Simulation summary

## Ti3Ge2Si4 [C222]
SevenNet-l3i5 (machine-learned potential) results
lowest ω_opt(Γ) (< 0 if imaginary): 94.77 cm^-1

## NiPtHf2Ge2 [R3m], lattice fixed to that of Ti2PtNiGe2
CAM-B3LYP results
lowest ω_opt(Γ) (< 0 if imaginary): 102.7 cm^-1